Simulation summary

monoclinic Cr₅S₈ (C2/m) | r2SCAN | bulk modulus 70 GPa
tetragonal BF₅Ni (I-4) | r²SCAN+U | bulk modulus 21 GPa